DFT results

r2SCAN+rVV10 gives Zn(10-10) [P6_3/mmc]/InTaO4(010) [P2/c] (remark: this method failed a lab check: work of separation) a work of separation of 1.09 J/m².
r²SCAN gives BaNbVO6 (P3, #143) a refractive indices for light polarised (across c) of 2.183 and a refractive indices for light polarised (along c) of 1.802.
r2SCAN+rVV10 with HSE06 band edges predicts that an In2Se3-tet/WSi2N4 van der Waals heterostructure has an electron barrier from the lower sheet into the upper of -1.02 eV.
r2SCAN+rVV10 predicts that AgMgGaTe3 (Cm, #8) has a shear modulus of 14.1 GPa, a Young's modulus of 38.3 GPa, a Poisson ratio of 0.36, a density of 5.17 g/cm³, a hydrostatic bulk modulus of 44.2 GPa and a universal anisotropy index of 1.1.